1. LiNiZn2 (Fm-3m): r2SCAN unit cell volume 194.7 Å³, number of atoms in the cell 16
2. ZrCo2Al5 (I4/mmm): r2SCAN unit cell volume 229.1 Å³, number of formula units Z 2
3. Mn3Ge (Pm-3m): PET-OMat-S (machine-learned potential) unit cell volume 48.87 Å³, number of formula units Z 1, volume per atom 12.22 Å³
4. InGaAl2P4 (P3m1): LDA unit cell volume 169.1 Å³, number of formula units Z 1
5. C6H6Br2Cl2CuN4 (P21/c): r2SCAN+rVV10 unit cell volume (Z = 2) 546.4 Å³
6. BaGa4O7 (Pmn21): SevenNet-l3i5 (machine-learned potential) unit cell volume 362.5 Å³, number of formula units Z 2, volume per atom 15.10 Å³
7. Ce2N (R-3m): r2SCAN unit cell volume (hexagonal axes, Z = 3) 211.7 Å³
8. LuPdGe (P63mc): PET-MAD-S 1.6 (machine-learned potential) unit cell volume 111.4 Å³, number of atoms in the cell 6
9. Hf3GeO8 (P-43m): r2SCAN unit cell volume (Z = 1) 127.8 Å³
10. SrNb2O4 (Pbcm): r2SCAN unit cell volume (28 atoms) 375.2 Å³
11. cubic zirconium dioxide: r2SCAN unit cell volume 132.0 Å³, number of formula units Z 4
12. Pd5Ga (Pmmn): PET-OMAD-S (machine-learned potential) unit cell volume 172.4 Å³, number of atoms in the cell 12
13. Y2HgO4 (Fd-3m): PBE unit cell volume (Z = 8) 907.2 Å³, volume per atom 16.20 Å³
14. Sn2GePb (Pmm2): PBEsol unit cell volume 132.8 Å³, number of atoms in the cell 4, volume per atom 33.19 Å³
15. BaCu6Si2 (P4/mmm): r2SCAN unit cell volume (9 atoms) 149.7 Å³
16. Al2SeF4 (Amm2): r2SCAN+rVV10 unit cell volume (Z = 22) 2418 Å³, volume per atom 15.70 Å³
17. Pd2Ag2Al (I4/mmm): EAM (force field) (remark: doubtful: it relaxed to a cell whose proportions differ from the given one's by over 8%) unit cell volume 159.3 Å³, number of formula units Z 2
18. NiSi2P3 (Imm2): r2SCAN unit cell volume 205.0 Å³, number of atoms in the cell 12, volume per atom 17.08 Å³
19. yttrium hexaboride (Pm-3m): r2SCAN+rVV10 unit cell volume (7 atoms) 68.20 Å³
20. K2HgTe (Fm-3m): PET-OMat-S (machine-learned potential) unit cell volume 594.2 Å³, number of atoms in the cell 16
21. Ba3Cd2As2S2 (R-3m): r2SCAN+rVV10 unit cell volume (hexagonal axes, 27 atoms) 800.0 Å³
22. PdZn5 (Amm2): SevenNet-l3i5 (machine-learned potential) unit cell volume 177.3 Å³, number of atoms in the cell 12
23. LaC6 (P6/mmm): r2SCAN unit cell volume (7 atoms) 78.68 Å³, volume per atom 11.24 Å³
24. zinc uranate (Imma): r2SCAN unit cell volume (24 atoms) 297.1 Å³
25. C10H4F3NO2S (P21/c): rVV10 unit cell volume 914.0 Å³, number of atoms in the cell 84
26. K2NaZnF6 (I4/m): PBEsol unit cell volume (Z = 2) 285.0 Å³
27. CdInAsS (R3m): LDA unit cell volume (hexagonal axes) 312.0 Å³, number of atoms in the cell 12
28. rutile-type nickel(II) fluoride: LDA unit cell volume 61.80 Å³, number of atoms in the cell 6
29. zinc blende gallium nitride: PET-OMAD-S (machine-learned potential) unit cell volume 91.08 Å³, number of formula units Z 4, volume per atom 11.38 Å³
30. Ba2AgP (R-3m): PET-OMat-S+D3(BJ) (machine-learned potential) unit cell volume (hexagonal axes) 453.0 Å³, number of atoms in the cell 12
31. NaCl-type lanthanum monosulfide: r2SCAN unit cell volume 204.2 Å³, number of atoms in the cell 8
32. In2Al5P3Bi4 (R3m): r2SCAN+D3(BJ) unit cell volume (hexagonal axes, Z = 3) 1174 Å³